| Formula | Symmetry | Theory | States at the Fermi level per eV per atom of its element (Ca 3d) | States at the Fermi level per eV per atom of its element (Pt 5d) | States at the Fermi level per eV per atom of its element (Zn 3d) | States at the Fermi level per eV per atom of its element (Ga 4s) | States at the Fermi level per eV per atom of its element (Ga 4p) |
|---|---|---|---|---|---|---|---|
| Ca2Pt2Zn3Ga | Cm | DFT-r2SCAN | 0.42 | 0.20 | 0.009 | 0.053 | 0.76 |